monoclinic silver gold selenide AgAu5Se3 (P21/m)
functional: r2SCAN+rVV10
total magnetic moment: 0.00 μB/formula unit

trigonal intermetallic Ni2Ga3 (P-3m1)
functional: r²SCAN
magnetic moment: 0.00 μB per formula unit